Computed values

We ran r2SCAN+rVV10 on triclinic Pt2Se2ClF3 (space group P1) and found that its cell volume (Z = 1) is 146.8 Å³ and its volume per atom is 18.34 Å³. We ran PET-MAD-S 1.6 (machine-learned potential) on orthorhombic intermetallic Rh2CdPb3 (space group Fmmm) and found that its unit cell volume is 564.6 Å³ and its number of formula units Z is 4. We ran r2SCAN+rVV10 on trigonal GeSi7C8 (space group P3m1) and found that its unit cell volume (16 atoms) is 167.8 Å³. We ran r2SCAN+SOC on trigonal intermetallic NaMgAu2In2 (space group P-3m1) and found that its unit cell volume (6 atoms) is 124.7 Å³ and its volume per atom is 20.79 Å³. When cubic PbSiO3 (space group Pm-3m) is calculated with AM05, the cell volume V is 50.41 Å³ and the number of atoms in the cell is 5. When cubic intermetallic Hf3ZrRu4Co16 (space group P-43m) is calculated with PBEsol, the cell volume is 296.0 Å³ and the number of formula units Z is 1. When monoclinic Sn2Hf2S3Te4Se (space group Pm) is calculated with PBE+D3(BJ), the unit cell volume (12 atoms) is 330.0 Å³. We ran r²SCAN on V6NS2 (space group C2/m) and found that its volume of the unit cell (Z = 2) is 213.1 Å³. When Ti6GeSi2 (space group P-62m) is calculated with PET-OMat-S (machine-learned potential), the volume of the unit cell is 144.1 Å³, the number of formula units Z is 1 and the volume per atom is 16.01 Å³. We ran MACE-MPA-0+D3(BJ) (machine-learned potential) on N (space group Immm) and found that its cell volume V (4 atoms) is 92.62 Å³. When orthorhombic barium yttrium silver telluride BaYAgTe3 (space group Cmcm) is calculated with r2SCAN+rVV10, the volume of the conventional unit cell (24 atoms) is 769.2 Å³. We ran r²SCAN on tetragonal lanthanum silver molybdenum oxide LaAgMo2O8 (space group I-4) and found that its cell volume (24 atoms) is 334.4 Å³ and its volume per atom is 13.93 Å³. When trigonal indium gallium aluminum nitride InGa4AlN6 (space group P3) is calculated with r2SCAN+D3(BJ), the unit cell volume is 143.1 Å³ and the number of atoms in the cell is 12. We ran PBE on orthorhombic Ge3Cd3STe5 (space group Pmmm) and found that its unit-cell volume is 318.9 Å³, its number of formula units Z is 1 and its volume per atom is 26.57 Å³. When NbW5 (space group P-1) is calculated with SevenNet-0 (machine-learned potential), the cell volume V is 98.77 Å³ and the number of atoms in the cell is 6. When tetragonal lead zirconium titanium oxide Pb2ZrTiO6 (space group P4mm) is calculated with PBEsol+U, the volume of the conventional unit cell (10 atoms) is 135.6 Å³.